Simulation summary

Calculations on langasite-type Ba3Co3(TeO6)(PO4)2 with r²SCAN+U and HSE06 yield a maximum thickness-shear electromechanical coupling coefficient k² of 8.2 %, a highest transverse thin-film piezoelectric coefficient e31,f of 0.69 C/m² and a maximum energy harvesting figure of merit of 5.4 GPa.
Calculations on orthorhombic CaCe2RhPt2Pb3 (#38) with r2SCAN meta-GGA yield a Vzz at the Rh nucleus of 8.36 ×10²¹ V/m².
With r2SCAN meta-GGA, we obtain for rhombohedral LaAsO3 (#160) a Vzz at the La nucleus of 16.7 ×10²¹ V/m², a η of the EFG at La of 0.00, a magnitude of the La quadrupole coupling constant of 83.4 MHz, a frequency of the uppermost La NQR line of 17.9 MHz, a Vzz at the As nucleus of -27.5 ×10²¹ V/m² and a η of the EFG at As of 0.00.
With r2SCAN meta-GGA, we obtain for RhIr2Te6 (C2/m) a CIELAB lightness L* of 76, a CIELAB red-green coordinate a* of -1, a b* (CIELAB color) of -3 and a C* of 3.
Calculations on Pu2Ir (P31m) with r2SCAN meta-GGA yield an average DOS within approximately ±0.4 eV of the Fermi level of 2.056 states/eV per atom, a spin polarisation in the vicinity of the Fermi level of 72.63 % and a maximum local spin moment of 5.388 Bohr magnetons.
With HSE06+D3(BJ), we obtain for Sb incorporated on the Po sublattice (Sb_{Po}) in monoclinic PoI4 (#15) (1 of 8 replaced) a calculated width of the largest electronic gap close to EF of 1.868 eV and a calculated HOMO-LUMO gap of 0.000 eV.
With r2SCAN meta-GGA, we obtain for hexagonal Sc3Co3SnGe2 (#189) a bulk modulus of 115 GPa.
With HSE06 hybrid DFT, we obtain for Co4MnSe8 (F-43m) a calculated bandgap Eg for a single spin orientation of 2.07 eV.